Computed values

compound & symmetry & theory & result \\
\hline
Zn5S2Se3 & Imm2 & Stillinger-Weber (force field) & unit cell volume 434.1 Å³; number of atoms in the cell 20 \\
KAlH4 & I-4m2 & MACE-MPA-0 (machine-learned potential) & cell volume V (12 atoms) 188.3 Å³; volume per atom 15.69 Å³ \\
Ta4VGe3B & Cmcm & DFT (PBE) & unit-cell volume (36 atoms) 541.8 Å³; volume per atom 15.05 Å³ \\
BiTaBr8 & P2/m & PET-OMat-S+D3(BJ) (machine-learned potential) & cell volume (10 atoms) 320.5 Å³ \\